At the DFT-r2SCAN level, BeB₂O₄ (Pm) shows a ρ_calc of 3.18 g/cm3 and a cohesive energy E_c of 6.44 eV/atom.

According to DFT-r2SCAN, vanadium monoantimonide (VSb) (I4₁md) (spin-paired calculation) has a ρ_calc of 7.64 g/cm3, a cohesive energy E_c of 3.58 eV/atom and a density of states at the Fermi level of 0.34 per eV per atom.

At the DFT-r2SCAN level, Ta3W2Rh3Si4 (Pm) shows a ρ_calc of 12.60 g/cm3, a cohesive energy E_c of 6.85 eV/atom and a density of states at the Fermi level of 0.329 per eV per atom.

As measured, V2O3H(OH)2 (C2/m) has a density of 3.53 g/cm³ (haggite). At the r2SCAN+rVV10 level, V₂O₃H(OH)₂ (C2/m) shows a ρ_calc of 3.70 g/cm3, an energy above the convex hull of competing phases of 27 meV atom⁻¹, a cohesive energy E_c of 5.07 eV/atom and a density of states at the Fermi level of 0.31 per eV per atom.

At the r2SCAN+rVV10 level, silver tetrachloroaluminate (AgAlCl₄) (I4̄) shows a ρ_calc of 2.88 g/cm3, an energy above the convex hull of competing phases of 11 meV atom⁻¹ and a cohesive energy E_c of 3.48 eV/atom.

At the DFT-r2SCAN level, LaIr₃Ga₂ (P6/mmm) shows a ρ_calc of 13.17 g/cm3, an energy above the convex hull of competing phases of 25 meV atom⁻¹, a cohesive energy E_c of 5.89 eV/atom and a density of states at the Fermi level of 0.43 per eV per atom.

At the DFT-PBE level, TiPd austenite shows a ρ_calc of 8.00 g/cm3, an energy above the convex hull of competing phases of 79 meV atom⁻¹, a cohesive energy E_c of 4.96 eV/atom and a density of states at the Fermi level of 1.62 per eV per atom.

According to DFT-PBE, Heusler Co₂MnSi has a ρ_calc of 7.49 g/cm3, a cohesive energy E_c of 5.06 eV/atom and a density of states at the Fermi level of 0.31 per eV per atom.